DFT results

Task: estimate the r2SCAN+U result for Sr2MnPdO6 (No. 148).
Answer: ratio of bulk modulus to shear modulus 2.46, longitudinal acoustic velocity 6.43 km/s, S-wave velocity VS 3.30 km/s, average sound velocity 3.69 km/s, Debye temperature θD 485 K and minimum lattice thermal conductivity κ_min 1.4 W m⁻¹ K⁻¹

Q: What does PBEsol give for Mg2ZnS2Te (No. 36)?
A: The mean atomic volume is 24.3 Å³/atom.

Task: estimate the HSE06 result for cubic antiperovskite Li3SeF.
Answer: calculated smallest direct gap 5.12 eV and calculated band gap with SOC 5.01 eV

Task: estimate the HSE06 result for RuPtAl2 (No. 123).
Answer: frequency of the lowest Γ-point optical mode (negative values denote imaginary frequencies) 143.3 cm-1

Q: What does r2SCAN give for the (110) face of Ba2MgSO6 (No. 225) (8.2 Å thin film)?
A: The surface EA is 3.53 eV.

Task: estimate the r2SCAN with HSE06 band edges result for a nitrogen-for-selenium substitution in Cu2HgGeSe2S2 (No. 5) (Δμ at the growth limit of lowest defect ΔHf).
Answer: E_form (EF at midgap) 2.90 eV

Q: What does r2SCAN give for Ag10Ge4O13 (No. 2)?
A: The hole eff. mass (6° from [10−1]) is 4.9 m0, the hole eff. mass (21° from [101]) is 6.2 m0 and the hole mass 17° off the (010) normal is 23 m0.

Task: estimate the PBEsol result for neptunium (No. 229).
Answer: density of electronic states g(E) within roughly 0.2 eV on either side of the Fermi level 3.320 states/eV per atom and mean Fermi velocity ⟨vF⟩ 2.919 10⁵ m/s

Q: What does r2SCAN give for BaLuF5 (No. 123)?
A: The theoretical density is 7.030 g/cm3, the mean nearest-neighbor separation is 2.384 Å, the a-axis lattice constant is 3.807 Å, the c lattice constant is 6.636 Å and the average distance from the Lu site to its 8 nearest neighbors is 2.261 Å.

Task: estimate the r2SCAN result for SrBiBS4 (No. 11).
Answer: EFG Vzz (Sr) 2.67 ×10²¹ V/m², Sr-site field-gradient asymmetry parameter 0.42, size of the Sr NMR quadrupolar coupling CQ 19.7 MHz, highest ν_NQR(Sr) 3.24 MHz, EFG Vzz (Bi) 25.6 ×10²¹ V/m² and Bi-site field-gradient asymmetry parameter 0.05

Q: What does PBEsol+DMFT give for MnCo4Al5 (No. 123)?
A: The maximum PM-phase persistent d-shell moment is 1.991 μ_B and the largest instantaneous d-shell moment m_inst is 2.592 μ_B.

Q: What does r2SCAN give for SrRh2(SeO3)4 (P2/m)?
A: The slope of Eg versus pressure is 9.9 meV/GPa, the calculated volumetric deformation potential of the energy gap is -0.60 eV, the calculated hydrostatic deformation potential of the lowest direct gap (dE/d ln V) is -1.82 eV and the B is 60.4 GPa.